We ran r2SCAN+rVV10 shifted to the HSE06 gap on BaAu2SnSe4 (space group I222) and found that its calculated absorption onset relative to the band gap is 0.85 eV, its photon energy hν at the 10 per micron onset of direct absorption is 2.47 eV, its absorption coefficient at 589 nm from direct transitions is 1.1 per μm and its limiting efficiency of a 0.5-micrometre-thick solar cell based on the direct absorption spectrum is 14.3 %.
When CoMnGaO4 (space group P4122) is calculated with r2SCAN+U shifted to the HSE06 gap, the calculated absorption onset relative to the band gap is 0.37 eV, the photon energy hν at the 10 per micron onset of direct absorption is 3.47 eV, the absorption coefficient at 589 nm from direct transitions is 0.22 per μm and the limiting efficiency of a 0.5-micrometre-thick solar cell based on the direct absorption spectrum is 14.5 %.
When Ge4SiS6 (space group Cc) is calculated with r2SCAN+rVV10 shifted to the HSE06 gap, the calculated absorption onset relative to the band gap is 0.20 eV, the photon energy hν at the 10 per micron onset of direct absorption is 2.67 eV, the absorption coefficient at 589 nm from direct transitions is 0.00 per μm and the limiting efficiency of a 0.5-micrometre-thick solar cell based on the direct absorption spectrum is 13.6 %.
We ran r2SCAN shifted to the HSE06 gap on YNbIr2Sb2 (space group Pmn21) and found that its calculated absorption onset relative to the band gap is 0.81 eV, its photon energy hν at the 10 per micron onset of direct absorption is 2.22 eV, its absorption coefficient at 589 nm from direct transitions is 3.7 per μm and its limiting efficiency of a 0.5-micrometre-thick solar cell based on the direct absorption spectrum is 12.4 %.
We ran r2SCAN shifted to the HSE06 gap on Cu4GeP8 (space group I41/a) and found that its calculated absorption onset relative to the band gap is 0.29 eV, its photon energy hν at the 10 per micron onset of direct absorption is 2.41 eV, its absorption coefficient at 589 nm from direct transitions is 0.00 per μm and its limiting efficiency of a 0.5-micrometre-thick solar cell based on the direct absorption spectrum is 16.5 %.
When RbBeMnS3 (space group Cmcm) is calculated with r2SCAN shifted to the HSE06 gap, the calculated absorption onset relative to the band gap is 1.01 eV, the photon energy hν at the 10 per micron onset of direct absorption is 2.33 eV, the absorption coefficient at 589 nm from direct transitions is 0.28 per μm and the limiting efficiency of a 0.5-micrometre-thick solar cell based on the direct absorption spectrum is 14.1 %.
We ran r2SCAN+rVV10 shifted to the HSE06 gap on Rb2LaNpS4 (space group P2/m) and found that its calculated absorption onset relative to the band gap is 0.34 eV, its photon energy hν at the 10 per micron onset of direct absorption is 2.48 eV, its absorption coefficient at 589 nm from direct transitions is 2.6 per μm and its limiting efficiency of a 0.5-micrometre-thick solar cell based on the direct absorption spectrum is 21.7 %.
When MnAt2O6 (space group P21) is calculated with r2SCAN+U shifted to the HSE06 gap, the calculated absorption onset relative to the band gap is 0.07 eV, the photon energy hν at the 10 per micron onset of direct absorption is 2.95 eV, the absorption coefficient at 589 nm from direct transitions is 0.00 per μm and the limiting efficiency of a 0.5-micrometre-thick solar cell based on the direct absorption spectrum is 8.1 %.